Calculated properties

| compound | space group | system | theory | result |
|---|---|---|---|---|
| AlLiMg2Se4 | I-4 | - | SevenNet-l3i5 (machine-learned potential) | lowest Γ-point phonon frequency excluding acoustic modes (imaginary reported as negative) 74.98 1/cm |
| F6InLa | Fm-3m | -1% (001) biaxial strain | vdW-DF3-opt1 | lowest Γ-point phonon frequency excluding acoustic modes (imaginary reported as negative) -65.20 1/cm |
| Ca4CdSe6Sr | C2/m | - | PBEsol | lowest Γ-point phonon frequency excluding acoustic modes (imaginary reported as negative) 55.93 1/cm |
| PtSeTe | P3m1 | - | r2SCAN+rVV10 | lowest Γ-point phonon frequency excluding acoustic modes (imaginary reported as negative) 133.0 1/cm |
| F8SiSr2 | C2/m | under uniaxial strain of +3% in the [001] direction | r2SCAN | lowest Γ-point phonon frequency excluding acoustic modes (imaginary reported as negative) 75.49 1/cm |
| HgMgSe4Zn2 | P-4m2 | -4.5% (001) biaxial strain | WC | lowest Γ-point phonon frequency excluding acoustic modes (imaginary reported as negative) 12.70 1/cm |
| GaPd6Y | P4/mmm | - | MACE-MPA-0 (machine-learned potential) | lowest Γ-point phonon frequency excluding acoustic modes (imaginary reported as negative) 75.32 1/cm |
| GaIr7 | Fm-3m | - | PET-OMat-S (machine-learned potential) | lowest Γ-point phonon frequency excluding acoustic modes (imaginary reported as negative) 69.43 1/cm |
| Ag5Y | P4/mmm | - | MACE-MPA-0 (machine-learned potential) | lowest Γ-point phonon frequency excluding acoustic modes (imaginary reported as negative) 66.84 1/cm |
| NTa | P-62m | -1.6% (0001) biaxial strain | HSE06 | lowest Γ-point phonon frequency excluding acoustic modes (imaginary reported as negative) 156.6 1/cm |
| CdCu4Sc | F-43m | -1.2% (110) biaxial strain | PBEsol | lowest Γ-point phonon frequency excluding acoustic modes (imaginary reported as negative) 111.3 1/cm |
| LiYTe2 | R-3m | - | PET-MAD-S 1.6 (machine-learned potential) | lowest Γ-point phonon frequency excluding acoustic modes (imaginary reported as negative) 93.29 1/cm |
| Al3CuIn2Y3 | P-62m | - | PET-OMAD-S (machine-learned potential) | lowest Γ-point phonon frequency excluding acoustic modes (imaginary reported as negative) 95.20 1/cm |
| AsGa4PSb2 | I-4 | under uniaxial strain of +1.5% in the [100] direction, other dimensions fixed | B3LYP | lowest Γ-point phonon frequency excluding acoustic modes (imaginary reported as negative) 75.42 1/cm |
| GaNaO4Sn | I-4 | - | PBEsol | lowest Γ-point phonon frequency excluding acoustic modes (imaginary reported as negative) 136.8 1/cm |
| Cd2Zn4S3Se3 | P3m1 | -0.5% biaxial strain in the (10-10) plane | Stillinger-Weber (force field) | lowest Γ-point phonon frequency excluding acoustic modes (imaginary reported as negative) 41.36 1/cm |
| C4Si3Ti | P-4m2 | - | r2SCAN | lowest Γ-point phonon frequency excluding acoustic modes (imaginary reported as negative) 188.6 1/cm; average electronic part of the relative permittivity 8.864; long-wavelength index of refraction (isotropic average) 2.977 |
| GaSbTe3 | P21/m | - | HSE06+D3(BJ) | lowest Γ-point phonon frequency excluding acoustic modes (imaginary reported as negative) 17.75 1/cm |
| In2Ga2PAs3 | P3m1 | at 6 GPa | PBEsol+D3(BJ) | lowest Γ-point phonon frequency excluding acoustic modes (imaginary reported as negative) 23.90 1/cm |
| AsCa2PSn2 | P4mm | - | PBEsol | lowest Γ-point phonon frequency excluding acoustic modes (imaginary reported as negative) 36.48 1/cm; phonon-limited basal-plane resistivity at room temperature 18.72 μΩ cm; phonon-induced electrical resistivity in the c direction at room temperature 103.0 μΩ cm; electron-phonon coupling constant λ 0.420; mean free path le of conduction electrons at room temperature 9.996 nm |
| F2TeTh | Pmmn | under uniaxial strain of -2.4% in the [001] direction, other dimensions fixed | HSE06 | lowest Γ-point phonon frequency excluding acoustic modes (imaginary reported as negative) 66.16 1/cm |
| C6H18Si2Po | C2/c | - | PET-MAD-S 1.6+D3(BJ) (machine-learned potential) | lowest Γ-point phonon frequency excluding acoustic modes (imaginary reported as negative) 28.12 1/cm |
| Se3Ti2 | R-3c | -0.5% (0001) biaxial strain | MACE-MPA-0 (machine-learned potential) | lowest Γ-point phonon frequency excluding acoustic modes (imaginary reported as negative) 61.57 1/cm |
| CaCl6GeNa2 | R3 | - | PET-OMAD-S (machine-learned potential) | lowest Γ-point phonon frequency excluding acoustic modes (imaginary reported as negative) 74.53 1/cm |
| Nb2O6Pb | C2/m | (001)-plane biaxial strain: +3%, cell clamped out of plane | PBEsol | lowest Γ-point phonon frequency excluding acoustic modes (imaginary reported as negative) 27.05 1/cm |
| BeS4TeZn4 | R3m | under uniaxial strain of -2.4% in the [11-20] direction | PET-MAD-S 1.6 (machine-learned potential) | lowest Γ-point phonon frequency excluding acoustic modes (imaginary reported as negative) 38.42 1/cm |
| BrCl2F4IK4 | Amm2 | (001)-plane biaxial strain: -4.5%, cell clamped out of plane | r2SCAN | lowest Γ-point phonon frequency excluding acoustic modes (imaginary reported as negative) 45.13 1/cm; average electronic part of the relative permittivity 2.677; long-wavelength index of refraction (isotropic average) 1.636 |
| InAlB2P4 | Pmm2 | at 2.5 GPa | HSE06 | lowest Γ-point phonon frequency excluding acoustic modes (imaginary reported as negative) 92.99 1/cm |
| TiHfCAs | P-6m2 | - | PET-OMat-S (machine-learned potential) | lowest Γ-point phonon frequency excluding acoustic modes (imaginary reported as negative) 87.06 1/cm |
| HLuSeTe | Pm | - | r2SCAN+D3(BJ) | lowest Γ-point phonon frequency excluding acoustic modes (imaginary reported as negative) 40.12 1/cm |
| InGe | P4/mmm | - | HSE06 | lowest Γ-point phonon frequency excluding acoustic modes (imaginary reported as negative) 70.95 1/cm |
| Nb2Sn | Cmmm | - | HISS+SOC | lowest Γ-point phonon frequency excluding acoustic modes (imaginary reported as negative) 107.6 1/cm |